Q: What does Boltzmann equation in r2SCAN+U give for spinel Cr2O4Zn (temperature: 300, grain: 50) (remark: without scattering by spins)?
A: The average lattice thermal conductivity at 300 K from the Boltzmann transport equation with r2SCAN+U is 46.10 W/(m K), the lowest directional κ_L at 300 K (r2SCAN+U, phonon BTE) is 46.10 W/(m K), the r2SCAN+U Boltzmann-transport phonon thermal conductivity anisotropy factor (highest/lowest direction) at T = 300 K is 1.00 and the mean phonon thermal conductivity κ_ph at 300 K and 50 nm grain size calculated using r2SCAN with a Hubbard U correction is 13.0 W/(m K).

Q: What does EAM (force field) give for orthorhombic Al5Mo (Amm2)?
A: The wavenumber of the lowest-lying optical phonon at the Brillouin zone centre (negative if imaginary) is 63.04 cm⁻¹.